DFT results

BEEF-vdW run on Ca₆Si₂SO [C2/m] finished: volume of the conventional unit cell = 497.2 Å³, number of atoms in the cell = 20
r²SCAN run on VGd₄O₄Se₃ [P2/m] finished: cell volume V (12 atoms) = 217.9 Å³, volume per atom = 18.16 Å³
PBEsol run on Sc3In3AlN7 [R3m] finished: conventional cell volume (hexagonal axes, 42 atoms) = 477.1 Å³
LDA run on Cu3Au-type Cu₃Pd finished: cell volume V = 47.04 Å³, number of formula units Z = 1
LDA run on Hf₂CS₂ [I4/mmm] finished: cell volume V = 193.0 Å³, number of formula units Z = 2
r²SCAN run on Ag₅Zn₃La₂ [C2] finished: cell volume V = 428.1 Å³, number of formula units Z = 2, volume per atom = 21.41 Å³
r²SCAN run on NbNi2 [Immm] finished: unit-cell volume (Z = 2) = 76.88 Å³, volume per atom = 12.81 Å³
LDA run on Mg6SSe2Te3 [Pm] finished: volume of the conventional unit cell (12 atoms) = 342.0 Å³